Computed values

| Compound | Symmetry | System | Method | Result | lab value |
|---|---|---|---|---|---|
| Na₂CeHfTe₄ | P2/m, No. 10 | - | r2SCAN+rVV10 | energy above hull 62 meV/atom; cohesive energy 4.15 eV/atom; states at Fermi level 0.48 per eV per atom; unenhanced Sommerfeld coefficient 9.04 mJ/(mol K²); density 5.99 g/cm³; formation energy with spin-orbit coupling -1.220 eV/atom | - |
| HoMn₂ | P6₃/mmc, No. 194 | - | r²SCAN | energy above hull 11 meV/atom; states at Fermi level 0.77 per eV per atom; unenhanced Sommerfeld coefficient 5.40 mJ/(mol K²); density 7.73 g/cm³; net moment without 4f moments 0.00 μB per formula unit | - |
| Cu₂HgGeSe₂S₂ | Fmm2, No. 42 | - | r²SCAN | vibrational entropy (50 K) 50.4 J/(mol K); vibrational entropy (100 K) 119.2 J/(mol K); vibrational entropy (200 K) 225.6 J/(mol K); vibrational entropy (298 K) 297.6 J/(mol K); vibrational entropy (600 K) 432.0 J/(mol K); vibrational entropy (1000 K) 533.6 J/(mol K) | - |
| Ag5Au6Ge | Immm | - | r²SCAN | energy above hull 56 meV/atom; cohesive energy 3.24 eV/atom; states at Fermi level 0.30 per eV per atom; unenhanced Sommerfeld coefficient 8.5 mJ/(mol K²); density 14.24 g/cm³; formation energy with spin-orbit coupling -0.009 eV/atom | - |
| Na₄WO₅ | P1̄, No. 2 | - | r²SCAN | vibrational entropy (50 K) 14 J/(mol K); vibrational entropy (100 K) 50 J/(mol K); vibrational entropy (200 K) 136 J/(mol K); vibrational entropy (298 K) 208 J/(mol K); vibrational entropy (600 K) 361 J/(mol K); vibrational entropy (1000 K) 483 J/(mol K) | - |
| RhZnSn | F4̄3m, No. 216 | with the lattice vectors of AgZnSn | PBEsol+DMFT | electronic heat capacity coefficient γ 4.305 mJ/(mol K²) | - |
| MgAg2Zn2 | P4/mbm | - | r²SCAN | energy above hull 82 meV/atom; cohesive energy 2.12 eV/atom; states at Fermi level 0.19 per eV per atom; unenhanced Sommerfeld coefficient 2.25 mJ/(mol K²); density 7.29 g/cm³ | - |
| Mg₂SnPBr₃ | P3̄m1, No. 164 | - | PET-MAD, harmonic, on a structure that the potential relaxed and DFT didn't | ratio of the lowest phonon gap's upper edge to its lower (1 if there is no gap) by a learned potential 1.21; zero-point energy by a learned potential 28.1 meV per atom; vibrational entropy at 298 K by a learned potential 261.8 J/(mol K) | - |
| Fe₆RhIr₅ | Cmmm, No. 65 | - | r²SCAN | energy above hull 1 meV/atom; cohesive energy 5.96 eV/atom; states at Fermi level 0.28 per eV per atom; unenhanced Sommerfeld coefficient 7.8 mJ/(mol K²); density 14.51 g/cm³; formation energy with spin-orbit coupling -0.196 eV/atom | - |
| Nb₂VSe₆ | P1̄, No. 2 | - | r2SCAN+rVV10 | energy above hull 32 meV/atom; cohesive energy 4.79 eV/atom; states at Fermi level 0.24 per eV per atom; unenhanced Sommerfeld coefficient 5.22 mJ/(mol K²); density 5.75 g/cm³ | - |
| CuAl | Pmma, No. 51 | - | PBEsol | mean linear thermal expansion coefficient at 300 K 16.05 10⁻⁶/K; mean Grüneisen parameter at 300 K 2.094; heat capacity at constant pressure at 300 K 47.30 J/(mol K); entropy at 298.15 K 58.20 J/(mol K) | CuAl (C2/m): linear thermal expansion coefficient = 11.9 10⁻⁶/K, heat capacity = 48.2 J/(mol K) (298 K) |
| ordered In₀.₈Ga₀.₂Sn | Cmmm, No. 65 | - | r²SCAN | energy above hull 135 meV/atom; cohesive energy 2.74 eV/atom; states at Fermi level 0.50 per eV per atom; unenhanced Sommerfeld coefficient 2.38 mJ/(mol K²); density 7.17 g/cm³; formation energy with spin-orbit coupling 0.139 eV/atom | - |
| ordered Ta₀.₅Nb₀.₅Fe | P4/mmm, No. 123 | - | r²SCAN | energy above hull 71 meV/atom; cohesive energy 5.92 eV/atom; states at Fermi level 0.69 per eV per atom; unenhanced Sommerfeld coefficient 3.24 mJ/(mol K²); density 11.07 g/cm³; formation energy with spin-orbit coupling 0.000 eV/atom | - |
| Hf₂MoPt | Fm3̄m, No. 225 | - | r²SCAN | lowest optical phonon at the zone centre (negative if imaginary) 133.2 cm⁻¹; mean linear thermal expansion coefficient at 300 K 6.927 10⁻⁶/K; mean Grüneisen parameter at 300 K 1.768; heat capacity at constant pressure at 300 K 97.72 J/(mol K); entropy at 298.15 K 146.28 J/(mol K) | - |
| Co₄AlIn₂Ge | Pmmm, No. 47 | - | PBEsol+DMFT | electronic heat capacity coefficient γ 47.752 mJ/(mol K²) | - |
| Ba5In2Ga | Pbam | - | r²SCAN | energy above hull 69 meV/atom; cohesive energy 2.61 eV/atom; states at Fermi level 0.73 per eV per atom; unenhanced Sommerfeld coefficient 13.84 mJ/(mol K²); density 4.89 g/cm³ | - |
| Ba2Pt2Ga | C2/c | - | r²SCAN | energy above hull 65 meV/atom; cohesive energy 4.50 eV/atom; states at Fermi level 0.21 per eV per atom; unenhanced Sommerfeld coefficient 2.45 mJ/(mol K²); density 9.46 g/cm³; formation energy with spin-orbit coupling -0.811 eV/atom | - |
| YRhPtSi2 | I-4m2 | - | r²SCAN | energy above hull 48 meV/atom; cohesive energy 6.07 eV/atom; states at Fermi level 0.48 per eV per atom; unenhanced Sommerfeld coefficient 5.65 mJ/(mol K²); density 8.93 g/cm³; formation energy with spin-orbit coupling -1.146 eV/atom | - |
| BiAl₂Se₄ | P4/nnc, No. 126 | - | r2SCAN+rVV10 | isochoric heat capacity (50 K) 61.6 J/(mol K); isochoric heat capacity (100 K) 107.8 J/(mol K); isochoric heat capacity (200 K) 147.0 J/(mol K); isochoric heat capacity (298 K) 160.3 J/(mol K); isochoric heat capacity (600 K) 170.8 J/(mol K); isochoric heat capacity (1000 K) 172.9 J/(mol K) | - |
| D022 NbAl3 | I4/mmm | - | PBEsol+DMFT | electronic heat capacity coefficient γ 1.536 mJ/(mol K²) | - |
| BiSb2Se5 | Pnnm | - | PET-MAD, harmonic, at constant volume, on a structure that the potential relaxed and DFT didn't | harmonic heat capacity at 298 K by a learned potential 193.6 J/(mol K) | - |
| Sb2S3 | P-1 | - | r2SCAN+rVV10 | isochoric heat capacity (50 K) 45.0 J/(mol K); isochoric heat capacity (100 K) 76.0 J/(mol K); isochoric heat capacity (200 K) 105.0 J/(mol K); isochoric heat capacity (298 K) 115.0 J/(mol K); isochoric heat capacity (600 K) 122.0 J/(mol K); isochoric heat capacity (1000 K) 124.0 J/(mol K) | Sb2S3 (Pnma): heat capacity = 119.87 J/(mol K) (298 K) |
| Ti₂GaGe | P2₁/m, No. 11 | - | r²SCAN | energy above hull 41 meV/atom; cohesive energy 4.63 eV/atom; states at Fermi level 0.49 per eV per atom; unenhanced Sommerfeld coefficient 4.64 mJ/(mol K²); density 6.13 g/cm³ | - |
| CaScGa | P4/nmm, No. 129 | - | r²SCAN | energy above hull 43 meV/atom; cohesive energy 3.44 eV/atom; states at Fermi level 0.14 per eV per atom; unenhanced Sommerfeld coefficient 0.96 mJ/(mol K²); density 3.26 g/cm³ | - |
| KAu₅ | P6/mmm, No. 191 | - | r2SCAN, harmonic | vibrational entropy at 298 K by r2SCAN 286.8 J/(mol K); highest phonon at Γ without the LO shift by r2SCAN 169 cm⁻¹; most imaginary phonon (negative, or 0 if there is none) by r2SCAN 0 cm⁻¹; lowest optical phonon at Γ (negative if imaginary) by r2SCAN 61 cm⁻¹; mean phonon frequency by r2SCAN 94 cm⁻¹; zero-point energy by r2SCAN 17.4 meV per atom | - |
| TiCo₄Al₃ | I4/mmm, No. 139 | under an applied pressure of 3 GPa | PBEsol+DMFT | electronic heat capacity coefficient γ 25.536 mJ/(mol K²) | - |
| TiCoGe | P-62m | -2.4% uniaxial strain along [11-20] | PBEsol+DMFT | electronic heat capacity coefficient γ 8.073 mJ/(mol K²) | - |
| Pd₃Cd | Pm3̄m, No. 221 | - | PBEsol+DMFT | electronic heat capacity coefficient γ 6.552 mJ/(mol K²) | - |
| Pt-alloyed Fe₄Al₁₃ (Pt site fraction 1/8 on the Fe sublattice) | - | - | r²SCAN | volume change on forming from the elements -5.77 %; heat of formation -0.253 eV/atom; energy above competing phases 0.0013 eV/atom | - |
| GaSbO₃ | R3̄, No. 148 | - | r2SCAN+rVV10 | isochoric heat capacity (50 K) 15.0 J/(mol K); isochoric heat capacity (100 K) 39.5 J/(mol K); isochoric heat capacity (200 K) 75.5 J/(mol K); isochoric heat capacity (298 K) 95.0 J/(mol K); isochoric heat capacity (600 K) 115.5 J/(mol K); isochoric heat capacity (1000 K) 121.0 J/(mol K) | - |
| NaMn3O8 | C2/m | - | r2SCAN+U | energy above hull 251 meV/atom; states at Fermi level 0.35 per eV per atom; unenhanced Sommerfeld coefficient 9.8 mJ/(mol K²); density 3.53 g/cm³ | - |
| Pr₂Ru₂Al₂C | C2/m, No. 12 | - | PBEsol+DMFT | electronic heat capacity coefficient γ 9.373 mJ/(mol K²) | - |